DFT results

With DFT-HSE06, we obtain for Ag3Pd2Sn (space group C2) a cell volume V (12 atoms) of 206.6 Å³ and a volume per atom of 17.22 Å³. With DFT-r2SCAN, we obtain for Tl3Ta3O6(BO3)2 (space group P-62m) a unit cell volume of 268.2 Å³, a number of formula units Z of 1 and a volume per atom of 13.41 Å³. Calculations on Al₄N₃As (space group Pmm2) with PET-OMat-S (machine-learned potential) yield a unit-cell volume (8 atoms) of 103.1 Å³ and a volume per atom of 12.88 Å³. With GFN1-xTB (tight binding), we obtain for ordered Cd₀.₅Zn₀.₅Ga₂O₄ (space group C2/m) a cell volume (28 atoms) of 321.7 Å³ and a volume per atom of 11.49 Å³. With r²SCAN+U, we obtain for LaYMo₂O₈ (space group I-4) a unit-cell volume of 319.2 Å³ and a number of formula units Z of 2. With DFT-r2SCAN, we obtain for SrCaLi2P2 (space group P-3m1) a unit-cell volume (6 atoms) of 123.6 Å³ and a volume per atom of 20.61 Å³. Calculations on Zr5TiN6 (space group Pmmm) with DFT-PBEsol yield a unit cell volume (Z = 1) of 137.0 Å³. Calculations on BeSnF₄ (space group P4/n) with rev-vdW-DF2 yield a conventional cell volume of 158.4 Å³ and a number of formula units Z of 2. With r²SCAN+rVV10, we obtain for Cd₂Sn₂SbAs₃ (space group C2) a conventional cell volume of 471.7 Å³, a number of formula units Z of 2 and a volume per atom of 29.48 Å³. Calculations on Fe₃Zn₂B (space group P4₁32) with DFT-r2SCAN yield a volume of the unit cell of 269.5 Å³ and a number of formula units Z of 4. With OFR2, we obtain for Ir₂CoGa (space group P4/mmm) (remark: not the ground state) a volume of the unit cell of 51.92 Å³ and a number of atoms in the cell of 4. Calculations on KClO4 (space group F-43m) with DFT-PBE yield a unit cell volume of 846.0 Å³ and a number of formula units Z of 4. With DFT-PBE, we obtain for SmMgZn₄ (space group F-43m) a volume of the conventional unit cell (24 atoms) of 446.4 Å³. Calculations on LiBaCuSnS4 (space group I-4) with r²SCAN+rVV10 yield a volume of the unit cell of 369.1 Å³ and a number of formula units Z of 2. Calculations on YScAl₄N₆ (space group Pm) with DFT-PBEsol yield a volume of the conventional unit cell of 119.4 Å³ and a number of atoms in the cell of 12. With r²SCAN+rVV10, we obtain for V3Se5 (space group P-1) a volume of the conventional unit cell of 1280 Å³ and a number of atoms in the cell of 64.